First-principles data

monoclinic Ag2GaInSe2Te2 (#5) / GW (G0W0 from r2SCAN) / quasiparticle weight at valence top 0.74 / quasiparticle weight at conduction bottom 0.77
monoclinic AuO3Sb (#12) / GW (G0W0 from HSE06) / quasiparticle weight at valence top 0.80 / quasiparticle weight at conduction bottom 0.82
half-Heusler yttrium palladium bismuthide / GW (G0W0 from HSE06) / quasiparticle weight at valence top 0.75 / quasiparticle weight at conduction bottom 0.76
AgCdInSe3 (Cm) / GW (G0W0 from HSE06) / quasiparticle weight at valence top 0.78 / quasiparticle weight at conduction bottom 0.81
monoclinic Al7InN8 (#8) / GW (G0W0 from r2SCAN) / quasiparticle weight at valence top 0.79 / quasiparticle weight at conduction bottom 0.83 / computed band gap with spin-orbit coupling 5.11 eV
CuNi3O4 (Cmmm) / GW (G0W0 from r2SCAN) / quasiparticle weight at valence top 0.68 / quasiparticle weight at conduction bottom 0.62
orthorhombic Ca3CrN3 (#63) / GW (G0W0 from r2SCAN) / quasiparticle weight at valence top 0.66 / quasiparticle weight at conduction bottom 0.72
orthorhombic barium cuprate (#63) / GW (G0W0 from r2SCAN) / quasiparticle weight at valence top 0.69 / quasiparticle weight at conduction bottom 0.69